First-principles data

Hf2V3Ga in R-3m
functional: r2SCAN
imaginary dielectric function ε2 (interband only) at 3 eV: 16
imaginary dielectric function ε2 (interband only) at 5 eV: 7.8

Pd21Y2Si6 in Fm-3m
functional: r2SCAN
imaginary dielectric function ε2 (interband only) at 0.5 eV: 46
imaginary dielectric function ε2 (interband only) at 0.75 eV: 30
imaginary dielectric function ε2 (interband only) at 1 eV: 27
imaginary dielectric function ε2 (interband only) at 1.25 eV: 36
imaginary dielectric function ε2 (interband only) at 1.5 eV: 29
imaginary dielectric function ε2 (interband only) at 2 eV: 19

Ga4Ag2Sc3 in C2/m
functional: r2SCAN
imaginary dielectric function ε2 (interband only) at 3 eV: 14
imaginary dielectric function ε2 (interband only) at 5 eV: 11

La2H5 in I4_1/amd
functional: r2SCAN
imaginary dielectric function ε2 (interband only) at 0.5 eV: 9.3
imaginary dielectric function ε2 (interband only) at 0.75 eV: 1.1
imaginary dielectric function ε2 (interband only) at 1 eV: 4.1
imaginary dielectric function ε2 (interband only) at 1.25 eV: 5.8
imaginary dielectric function ε2 (interband only) at 1.5 eV: 7.6
imaginary dielectric function ε2 (interband only) at 2 eV: 3.0